HfTi2Pt4As4 (I-42m) was studied in PBEsol, where its elastic constant C13 equals 119.1 GPa, its elastic constant C33 equals 167.5 GPa, its elastic constant C44 equals 52.71 GPa, its Poisson's ratio (Hill) equals 0.363, its longitudinal acoustic velocity (polycrystalline average) equals 4.249 km s⁻¹ and its polycrystalline shear wave velocity equals 1.969 km s⁻¹.

Within PBEsol, CoPd7 (I4/mmm) is found to have an elastic constant C13 of 174.7 GPa, an elastic constant C33 of 263.7 GPa, an elastic constant C44 of 103.1 GPa, a highest spin magnetic moment among all atomic sites of 2.166 μ_B, a Poisson's ratio (Hill) of 0.341 and a longitudinal acoustic velocity (polycrystalline average) of 5.055 km s⁻¹.

BaMgPdCd (R3m) was studied in HSEsol, where its elastic constant C13 equals 17.49 GPa, its elastic constant C33 equals 51.96 GPa, its elastic constant C44 equals 10.04 GPa, its Poisson's ratio (Hill) equals 0.325, its longitudinal acoustic velocity (polycrystalline average) equals 3.132 km s⁻¹ and its polycrystalline shear wave velocity equals 1.596 km s⁻¹.

BeMg3S4 (I-42m) (lattice fixed to that of BeCd3S4) was studied in PBEsol, where its elastic constant C13 equals 41.03 GPa, its elastic constant C33 equals 70.91 GPa, its elastic constant C44 equals 34.66 GPa, its Poisson's ratio (Hill) equals 0.288, its longitudinal acoustic velocity (polycrystalline average) equals 6.479 km s⁻¹ and its polycrystalline shear wave velocity equals 3.533 km s⁻¹.

Within LDA, D022 titanium trialuminide is found to have an elastic constant C13 of 48.50 GPa, an elastic constant C33 of 239.4 GPa, an elastic constant C44 of 102.4 GPa, a Poisson's ratio (Hill) of 0.171, a longitudinal acoustic velocity (polycrystalline average) of 8.313 km s⁻¹ and a polycrystalline shear wave velocity of 5.237 km s⁻¹. When TiAl3 (I4/mmm) is measured, the C13 is 45.5 GPa (tetragonal, single crystal), the C33 is 217.5 GPa (tetragonal, single crystal), the C44 is 92 GPa (tetragonal, single crystal) and the Poisson's ratio is 0.18.

Within LDA, Cs2NaP (P6_3/mmc) (remark: doubtful: it relaxed to a cell whose proportions differ from the given one's by over 8%) is found to have an elastic constant C13 of 13.10 GPa, an elastic constant C33 of 15.56 GPa, an elastic constant C44 of 13.71 GPa, a Poisson's ratio (Hill) of 0.264, a longitudinal acoustic velocity (polycrystalline average) of 2.755 km s⁻¹ and a polycrystalline shear wave velocity of 1.559 km s⁻¹.

Within HSE06, Sc2MnRu2Sn (P-3m1) is found to have an elastic constant C13 of 69.80 GPa, an elastic constant C33 of 248.2 GPa, an elastic constant C44 of 84.78 GPa, a highest spin magnetic moment among all atomic sites of 4.171 μ_B, a Poisson's ratio (Hill) of 0.239 and a longitudinal acoustic velocity (polycrystalline average) of 5.694 km s⁻¹.

Ti2N2S (I4/mmm) was studied in HSE06, where its elastic constant C13 equals 110.1 GPa, its elastic constant C33 equals 245.1 GPa, its elastic constant C44 equals 19.29 GPa, its Poisson's ratio (Hill) equals 0.372, its longitudinal acoustic velocity (polycrystalline average) equals 8.184 km s⁻¹ and its polycrystalline shear wave velocity equals 3.692 km s⁻¹.

Zr2O (P-3m1) was studied in PBEsol, where its elastic constant C13 equals 114.6 GPa, its elastic constant C33 equals 303.3 GPa, its elastic constant C44 equals 87.13 GPa, its Poisson's ratio (Hill) equals 0.281, its longitudinal acoustic velocity (polycrystalline average) equals 6.482 km s⁻¹ and its polycrystalline shear wave velocity equals 3.580 km s⁻¹.

Li2InGaO4 (I-4) was studied in PBEsol, where its elastic constant C13 equals 74.89 GPa, its elastic constant C33 equals 123.9 GPa, its elastic constant C44 equals 57.16 GPa, its Poisson's ratio (Hill) equals 0.320, its longitudinal acoustic velocity (polycrystalline average) equals 5.232 km s⁻¹ and its polycrystalline shear wave velocity equals 2.691 km s⁻¹.

Within PBEsol, Mg2HgZn5Se8 (P3m1) is found to have an elastic constant C13 of 37.25 GPa, an elastic constant C33 of 105.7 GPa, an elastic constant C44 of 16.21 GPa, a Poisson's ratio (Hill) of 0.338, a longitudinal acoustic velocity (polycrystalline average) of 4.038 km s⁻¹ and a polycrystalline shear wave velocity of 1.998 km s⁻¹.

RhCo2Ir2Al5 (P4/mmm) was studied in PBEsol, where its elastic constant C13 equals 143.3 GPa, its elastic constant C33 equals 371.9 GPa, its elastic constant C44 equals 137.2 GPa, its highest spin magnetic moment among all atomic sites equals 0.336 μ_B, its Poisson's ratio (Hill) equals 0.258 and its longitudinal acoustic velocity (polycrystalline average) equals 6.256 km s⁻¹.

WIr2In (P4/mmm) was studied in PBEsol, where its elastic constant C13 equals 173.6 GPa, its elastic constant C33 equals 372.0 GPa, its elastic constant C44 equals 102.8 GPa, its Poisson's ratio (Hill) equals 0.301, its longitudinal acoustic velocity (polycrystalline average) equals 4.752 km s⁻¹ and its polycrystalline shear wave velocity equals 2.535 km s⁻¹.

PdBaAs (P-6m2) (lattice fixed to that of LiBaAs) was studied in LDA, where its elastic constant C13 equals 40.17 GPa, its elastic constant C33 equals 75.71 GPa, its elastic constant C44 equals 27.13 GPa, its Poisson's ratio (Hill) equals 0.309, its longitudinal acoustic velocity (polycrystalline average) equals 3.697 km s⁻¹ and its polycrystalline shear wave velocity equals 1.945 km s⁻¹.

TiFeN (P4/nmm) was studied in r2SCAN, where its elastic constant C13 equals 115.6 GPa, its elastic constant C33 equals 372.9 GPa, its elastic constant C44 equals 134.9 GPa, its highest spin magnetic moment among all atomic sites equals 2.757 μ_B, its Poisson's ratio (Hill) equals 0.223 and its longitudinal acoustic velocity (polycrystalline average) equals 8.004 km s⁻¹.

Sr5SSe4 (I4/mmm) was studied in PBEsol, where its elastic constant C13 equals 15.41 GPa, its elastic constant C33 equals 109.6 GPa, its elastic constant C44 equals 22.23 GPa, its Poisson's ratio (Hill) equals 0.234, its longitudinal acoustic velocity (polycrystalline average) equals 4.404 km s⁻¹ and its polycrystalline shear wave velocity equals 2.594 km s⁻¹.

MgScS2 (R-3m) was studied in HISS, where its elastic constant C13 equals 58.18 GPa, its elastic constant C33 equals 166.6 GPa, its elastic constant C44 equals 68.12 GPa, its Poisson's ratio (Hill) equals 0.234, its longitudinal acoustic velocity (polycrystalline average) equals 7.458 km s⁻¹ and its polycrystalline shear wave velocity equals 4.395 km s⁻¹.